Calculated properties

Pb4HgTeSe4 (space group I4/m) / PET-OMAD-S (machine-learned potential) / compression modulus 48 GPa